First-principles data

| formula | space group | method | remark | result |
|---|---|---|---|---|
| lithium lead uranium sulfide Li2Pb2US6 | C2/m | r²SCAN+rVV10 | - | mean Bader charge (Li) 0.90 e; mean Bader charge (Pb) 1.10 e; mean Bader charge (U) 2.16 e; mean Bader charge (S) -1.03 e |
| antiperovskite Rb$_3$AuO | - | r²SCAN + spin-orbit coupling | The undoped crystal's own electrons and holes change the coefficient by 10 μV/K or more up to 10¹⁹ per cm³ at 300 K, up to 10²⁰ at 600 K and up to 10²¹ at 900 K, and the second set's often at heavier doping and lower temperature too. Those values, of which some even have their sign reversed, hang on the gap, and on giving electrons and holes the same relaxation time. r2SCAN usually makes a gap too narrow. HSE06 gives these bands a gap of 0.94 eV | undoped Seebeck coefficient (300 K) -184 μV/K; undoped Seebeck coefficient (600 K) -96 μV/K; undoped Seebeck coefficient (900 K) -74 μV/K |
| Sc$_3$TiC$_2$S$_2$ | P3m1, trigonal | r²SCAN | - | field gradient Vzz (Ti) -0.28 ×10²¹ V/m²; field gradient's asymmetry (Ti) 0.00; quadrupole coupling size (Ti) 1.66 MHz; highest NQR line (Ti) 0.357 MHz |
| P4/mmm NbIr (101) on top of Cm AlGa$_3$N$_4$ (010) [wurtzite (11-20)] | - | r²SCAN+rVV10 with HSE06 band edges | this method failed a lab check: a barrier's change between two metals on one substrate | electron barrier 1.45 eV; hole barrier 2.28 eV |